Simulation summary

Si: silicon with 2 C and 1 Ni added, and 1 Si removed, structure b2366e was studied in PBEsol, where its energy difference ΔE with respect to the starting configuration equals -1.67 eV.
Within PBEsol, MoS2: monolayer MoS2 with 3 Mo removed, structure 6df25c is found to have an energy difference ΔE with respect to the starting configuration of -0.10 eV.
Within PBEsol, HfO2: polar orthorhombic HfO2 with 1 H added, in charge state +1, structure c37ad4 is found to have an energy difference ΔE with respect to the starting configuration of -0.67 eV.
Within PBEsol, GaN: GaN with 1 Al and 2 H added, and 1 Ga removed, in charge state +2, structure 515ce4 is found to have an energy difference ΔE with respect to the starting configuration of 0.00 eV.
SiC: 4H-SiC with 1 N added, and 1 C and 1 Si removed, in charge state −1, structure a7a05f was studied in PBEsol, where its energy difference ΔE with respect to the starting configuration equals -1.47 eV.
Within PBEsol, SiO2: α-quartz with 2 N and 1 O added, structure 858e27 is found to have an energy difference ΔE with respect to the starting configuration of -1.27 eV.